When intermetallic ScZrInAl (P4mm, No. 99) is calculated with r²SCAN, the L* is 74, the CIELAB a* is 1, the CIE 1976 b* coordinate is -1 and the chroma C* is 2.
When Sr2MgO2(SO4) (Pmma, No. 51) is calculated with r²SCAN, the crystal density is 4.20 g cm⁻³.
We ran SevenNet-l3i5+D3(BJ) (machine-learned potential) on ordered Ge0.5Si0.5O2 (P2_1/c, No. 14) and found that its formation energy is -2.21 eV per atom.
When substitutional F on the S site (F_{S}) in stannite Cu2ZnSiS4 (I-42m, No. 121) is calculated with r²SCAN with HSE06 band edges, the E(+/−) - E_VBM is 1.73 eV and the E_CBM - E(+/−) is 0.81 eV.
When interstitial Au (Au_{i}) in A-La2O3 (in the growth environment that most promotes this defect) is calculated with r²SCAN with HSE06 band edges (remark: further charges may be stable), the ΔE_f(q = +2) with the Fermi energy at the VBM is 0.38 eV and the ΔE_f(q = 0) with the Fermi energy at the VBM is 5.33 eV.
When In3GaScAlP6 (C2) is calculated with MS0, the average electron effective mass is 0.44 m_e.
When intermetallic Pd3Sn (Fm-3m, No. 225) (at the lattice parameters of Li3Sn) is calculated with r²SCAN, the average DOS within approximately ±0.2 eV of the Fermi level is 0.439 states/eV per atom, the ⟨v_F⟩ is 8.159 10⁵ m/s, the c11 is 96.62 GPa, the c12 is 111.4 GPa and the c44 is 48.47 GPa.
When calcium aluminum titanium nitride (CaAl4Ti5N10) (P3m1, No. 156) (spin-orbit: if heavy) is calculated with r²SCAN, the logarithmic average phonon frequency ω_log in r2SCAN, including any spin-orbit correction is 26.9 meV, the defect-free London length λ_L calculated with r2SCAN, including the spin-orbit correction if any is 88 nm, the intrinsic coherence length ξ_0 (r²SCAN, SOC-corrected where applicable) is 14 nm, the relative spread of the superconducting gap over the Fermi surface (r2SCAN, with any SOC correction) is 21 % and the r2SCAN λ⟨ω²⟩ with spin-orbit correction where applied is 1335 meV².
When CaLaTeSe (P4mm, No. 99) (2/2 SL) is calculated with HSE12, the calculated energy band gap is 0.00 eV.
When dilute substitutional Sr on the Hf site (Sr_{Hf}) in rock-salt HfN (Fm-3m, No. 225) is calculated with r²SCAN, the ΔH_soln (at solute saturation) is 1.36 eV and the volume change ΔV is 8.5 Å³ per solute atom.
When Sr11Ca3 (Immm) is calculated with r²SCAN, the Sr–Sr nearest-neighbor distance is 3.85 Å and the distance between the nearest strontium and calcium atoms is 4.07 Å.
We ran r²SCAN0 on strontium zirconium molybdenum oxide (Sr8Zr7MoO24) (P-1, No. 2) and found that its maximum local magnetic moment is 1.08 Bohr magnetons, its saturation magnetisation μ_0M_s is 0.00 T and its FM stabilisation energy against the most favourable competing order is -2 meV per magnetic atom.
When titanium niobium molybdenum oxide (TiNbMo2O6) (R3, No. 146) (P = 2.5 GPa) is calculated with HSE06, the magnetic moment is 0.30 μB per atom.
When intermetallic Pd5Cu3 (Fmmm, No. 69) is calculated with r²SCAN, the ρ × λ (worst axis) is 13.8 ×10⁻¹⁶ Ω m².
We ran r²SCAN on KLiSiAs2 (C2/m, No. 12) and found that its V_zz(K) is 1.07 ×10²¹ V/m², its K quadrupolar asymmetry parameter η_Q is 0.88, its K NQCC (absolute value) is 1.55 MHz, its highest nuclear quadrupole resonance frequency of potassium is 0.872 MHz, its V_zz(Li) is -0.086 ×10²¹ V/m² and its Li quadrupolar asymmetry parameter η_Q is 0.21.
When a neutral Mn monovacancy (V_{Mn}) in barium manganese oxide (Ba3Mn2O8) (R-3m, No. 166) is calculated with r²SCAN+U, the M_tot(with vacancy) − M_tot(pristine) is 1 Bohr magnetons.